DFT results

hexagonal strontium vanadium oxide Sr5V3O13 (space group P63/m) | r²SCAN+U | unit cell volume 652.7 Å³ | number of atoms in the cell 42
monoclinic Ti2Nb4Mo8AlAg (space group C2/m) | PBEsol | unit cell volume (32 atoms) 507.2 Å³ | volume per atom 15.85 Å³
tetragonal iron nickel gold nitride FeNi5Au2N2 (space group I4/mmm) | PBEsol | unit cell volume (20 atoms) 217.9 Å³
orthorhombic Sc4As3Te (space group Cmmm) | r2SCAN | unit cell volume (16 atoms) 346.7 Å³
Li2VF6 (space group P-31m) | r²SCAN+rVV10 | unit cell volume 87.39 Å³ | number of formula units Z 1 | volume per atom 9.710 Å³
tetragonal lanthanum scandium aluminum oxide La2ScAlO6 (space group I4/m) | PBEsol | unit cell volume (Z = 2) 237.0 Å³ | volume per atom 11.85 Å³
Pb(N3)Br (space group Pnma) | r2SCAN | unit cell volume (Z = 4) 381.6 Å³
cubic zirconium platinum silicide ZrPtSi (space group F-43m) | LDA | unit cell volume (12 atoms) 221.0 Å³
RbNbO3 (space group P4/mbm) | r²SCAN+rVV10 | unit cell volume (20 atoms) 270.4 Å³ | volume per atom 13.52 Å³
KCo2S2 (space group I4/mmm) | r2SCAN | unit cell volume (10 atoms) 184.4 Å³ | volume per atom 18.44 Å³
orthorhombic ScC (scandium monocarbide) (space group Pnma) | r2SCAN | unit cell volume 198.9 Å³ | number of atoms in the cell 16
monoclinic zirconium tantalum tin selenide ZrTaSnSe6 (space group Cm) | rVV10 | unit cell volume (Z = 2) 464.8 Å³
cubic W2Pt intermetallic (space group Fm-3m) | r2SCAN | unit cell volume 221.7 Å³ | number of formula units Z 4
orthorhombic Mg4HgSe2Te3 (space group Imm2) | r2SCAN | unit cell volume 618.1 Å³ | number of formula units Z 2
trigonal RuCu9Al2 intermetallic (space group P-3m1) | PBEsol | unit cell volume (12 atoms) 144.2 Å³ | volume per atom 12.02 Å³
inverse spinel magnesium thioindate (space group Imma) | AM05 | unit cell volume 618.5 Å³ | number of formula units Z 4
monoclinic calcium tin lead oxide Ca4SnPbO8 (space group P2/m) | PBE+D3 | unit cell volume (14 atoms) 193.2 Å³
monoclinic rubidium bismuth cobalt chloride RbBiCoCl6 (space group C2) | r²SCAN+U+rVV10 | unit cell volume (18 atoms) 552.6 Å³
tetragonal Ge (germanium) (space group P43212) | SCAN+rVV10 | unit cell volume (12 atoms) 245.7 Å³
AmSiBO5 (space group P31) | r2SCAN | unit cell volume 266.2 Å³ | number of formula units Z 3
hexagonal Zr6FeAl2 intermetallic (space group P-62m) | EAM (force field) (remark: doubtful: it relaxed to a cell whose proportions differ from the given one's by over 8%) | unit cell volume (9 atoms) 183.0 Å³
trigonal Mo2CrS2Se4 (space group P3m1) | rVV10 (remark: not the ground state; doubtful) | unit cell volume 182.4 Å³ | number of formula units Z 1
CsNiMnCl6 (space group C2) | r²SCAN+U+rVV10 | unit cell volume 521.5 Å³ | number of formula units Z 2
InPd (space group P-6m2) | PBEsol | unit cell volume 35.71 Å³ | number of atoms in the cell 2